Simulation summary

C2/m CuAl(001) on R3m InSe(0001) / r2SCAN+rVV10 with HSE06 band edges (remark: this method failed a lab check: a barrier's change between two metals on one substrate) / n-type barrier height: -0.19 eV / p-type barrier height: 1.31 eV
Tl4CoBr6 [Cc, monoclinic] / r2SCAN+U+rVV10 / nearest-neighbour bond length d(Co–Br): 2.38 Å / nearest-neighbour bond length d(Tl–Br): 3.10 Å
Co3InAl2 [P4/mmm] / HSEsol / calculated bandgap: 0.00 eV
SiSn3O8 [C2/m, monoclinic] / PBEsol / Debye characteristic temperature from elastic data: 603.1 K
AlN, vacant Al site paired with a Ca dopant on an Al site (Vac_{Al}–Ca_{Al}) / PBE0 (remark: the host may rearrange around Ca_Al–v_Al(0); Ca_Al–v_Al can rearrange into a lower defect; v_Al can rearrange into a lower defect) / association energy (> 0 is attractive) for Ca_{Al}⁰ + Vac_{Al}⁰ -> (Ca_{Al}-Vac_{Al})⁰: 1.49 eV
CaPa2MoO8 [Cmmm, orthorhombic] / r2SCAN / μ_0M_s: 0.14 T
Sr5Al2As6 [Pbam] / r2SCAN+rVV10 / root-mean-square displacement of Sr along one axis at 298 K: 0.098 Å / root-mean-square displacement of Al along one axis at 298 K: 0.095 Å / root-mean-square displacement of As along one axis at 298 K: 0.091 Å
La2Ni3RhSi4 [P-4m2, tetragonal] / r2SCAN / Vzz at the La nucleus: 3.04 ×10²¹ V/m² / EFG asymmetry parameter η at the La site: 0.67 / abs(CQ) for La: 15.2 MHz / highest-frequency La NQR line: 3.09 MHz / Vzz at the Rh nucleus: -3.44 ×10²¹ V/m² / EFG asymmetry parameter η at the Rh site: 0.00
Fe4CoB2P [I4/mcm, tetragonal] / r2SCAN / crystal density: 7.35 g/cc / energy relative to competing phases: 59 meV per atom / atomisation energy per atom: 5.16 eV per atom / D(EF): 0.79 per eV per atom
YScO2(O2) [Cm, monoclinic] / r2SCAN (remark: without LO-TO splitting) / highest optical phonon frequency at Γ: 921 cm⁻¹
Ru8Ag [I4/mmm, tetragonal], in the Ni8Ag lattice / PBEsol+DMFT / max. long-lived d moment (PM state): 0.067 μB / maximum short-time (τ = 0) d-shell moment: 1.526 μB / effective mass enhancement: 1.146
BiCrSe2 [P21/m, monoclinic] / r2SCAN+rVV10 / Bi 6s electron count per atom (filled states): 1.9 / centre of gravity of the occupied Bi 6s states with respect to the Fermi energy: -10.88 eV / Bi 6p electron count per atom (filled states): 2.8 / centre of gravity of the occupied Bi 6p states with respect to the Fermi energy: -2.87 eV / Cr 3d electron count per atom (filled states): 4.8 / centre of gravity of the occupied Cr 3d states with respect to the Fermi energy: -2.49 eV
Li2ReBr6 [P-31m] / HSE06 (remark: not the ground state) / calculated bandgap: 2.52 eV
CuTiSn2S5 [Cmc21, orthorhombic] / r2SCAN+rVV10 / abs(CQ) for Ti: 11.0 MHz / highest-frequency Ti NQR line: 2.19 MHz
Gd6FeBi2 [P-62m, hexagonal] / r2SCAN+rVV10 / bulk modulus B: 58 GPa
ZrIn2Ga [I4/mmm] / WC (remark: doubtful: it includes the strain energy of another functional's geometry) / formation energy: -0.39 eV per atom